- Ba3V2O5F2 [I4/mmm]: PBE+U conventional cell volume (24 atoms) 369.4 Å³
- BaSbTe3 [P212121, orthorhombic]: HSE06 cell volume 1469 Å³, number of atoms in the cell 40, volume per atom 36.73 Å³
- YSc2N3 [P-3m1, trigonal]: PBE cell volume V (Z = 1) 74.98 Å³
- TlBi2 [P6/mmm]: PBE unit cell volume 98.11 Å³, number of atoms in the cell 3, volume per atom 32.70 Å³
- La2FeCoSi2 [P-4m2, tetragonal]: r2SCAN unit cell volume 121.1 Å³, number of atoms in the cell 6
- Al3AsBi2 [P3m1]: LDA unit-cell volume 167.0 Å³, number of atoms in the cell 6
- simple cubic elemental tin: PBEsol conventional cell volume 27.79 Å³, number of atoms in the cell 1, volume per atom 27.79 Å³
- Ba2AuCu [Fm-3m, cubic]: SevenNet-l3i5 (machine-learned potential) volume of the unit cell (16 atoms) 533.6 Å³
- Ti4InN2S [P-6m2, hexagonal]: r²SCAN+rVV10 unit cell volume (8 atoms) 105.1 Å³
- BaMgSiSe4 [Ama2]: PBE volume of the conventional unit cell 838.0 Å³, number of formula units Z 4
- A-type Pr2O3 [P-3m1]: r2SCAN cell volume V (5 atoms) 79.95 Å³
- PtCdS2 [P4/mmm, tetragonal]: r2SCAN unit-cell volume 71.64 Å³, number of formula units Z 1
- WMn3Zn4 [P4/mmm, tetragonal]: PBEsol unit-cell volume 106.2 Å³, number of formula units Z 1, volume per atom 13.27 Å³
- NaLiZnS2 [P3m1, trigonal]: HSE06 volume of the conventional unit cell 92.16 Å³, number of formula units Z 1, volume per atom 18.43 Å³
- GaP (gallium monophosphide): r²SCAN+D3(BJ) unit cell volume (Z = 4) 162.4 Å³, volume per atom 20.30 Å³
- InNbS4 [P2/c, monoclinic]: PBEsol cell volume V (12 atoms) 250.6 Å³
- Mg3CdIr4Rh4Al4 [P-43m, cubic]: PBEsol cell volume 224.1 Å³, number of formula units Z 1, volume per atom 14.01 Å³
- VSbO4 (vanadium antimonate) [I41md, tetragonal]: r²SCAN+U volume of the unit cell (Z = 4) 264.7 Å³
- BiGaSO6 [P312]: SCAN+rVV10 unit cell volume (9 atoms) 100.7 Å³
- BaIn4 [I4/mmm, tetragonal]: r2SCAN volume of the unit cell (Z = 2) 303.2 Å³, volume per atom 30.32 Å³
- Sc4RhAg3 [P4/mmm, tetragonal]: MS-B86bl conventional cell volume (8 atoms) 154.0 Å³, volume per atom 19.25 Å³
- CrPd12Te3 [P4/mmm, tetragonal]: r2SCAN unit cell volume 260.2 Å³, number of formula units Z 1
- ordered Sc0.5Ga0.5NO4 [P-4, tetragonal]: MACE-MPA-0 (machine-learned potential) unit cell volume 151.5 Å³, number of atoms in the cell 12
- Er2CdS4 [Fd-3m, cubic]: rVV10 conventional cell volume 1421 Å³, number of formula units Z 8